RuSn8 (P-62m) was studied in r2SCAN+SOC, where its density of states within about 0.4 eV of the Fermi level equals 0.533 states/eV per atom.

K3InC12O12F18 (P-3) was studied in r²SCAN, where its field gradient Vzz (In) equals -2.60 ×10²¹ V/m², its field gradient's asymmetry (In) equals 0.00, its quadrupole coupling size (In) equals 48.6 MHz and its highest NQR line (In) equals 8.10 MHz.

Within r²SCAN, MoPd$_5$Cu$_4$ (P4/mmm) is found to have a unscreened plasma energy of free electrons of 5.38 eV, a least unscreened plasma energy over polarisations of 4.40 eV, a plasmonic quality −ε1/ε2 at 633 nm of 0.35, a sunlight absorbed by an opaque piece of 32 %, a daylight through a 10 nm film of 21 % and a width of hyperbolic range of 0.00 eV.

Within HSE, SiGe5 (Imm2) is found to have a volume of 22.4 Å³ per atom.

Within GGA-PBEsol, MgC$_2$ (P4$_2$/mnm) (+1.6% biaxial strain in the (110) plane) is found to have a lowest optical phonon at the zone centre (negative if imaginary) of -123.7 cm⁻¹, a mean electronic relative permittivity of 4.240 and a long-wavelength refractive index (mean over directions) of 2.059.

Within CAM-B3LYP, RbSrBiBr$_6$ (P312) is found to have a volume of 43.3 Å³ per atom.

a-ZrO$_2$ with a crystalline AlMo overlayer was studied in r2SCAN with HSE06 band edges (remark: a learned potential made the glass; doubtful), where its hole barrier equals 4.125 eV.

Within r²SCAN, SbP$_5$O$_{14}$ (Pnma) is found to have an energy above hull of 0.0 meV/atom, a cohesive energy of 5.07 eV/atom, a density of 3.24 g/cm³ and a formation energy with spin-orbit coupling of -2.105 eV/atom.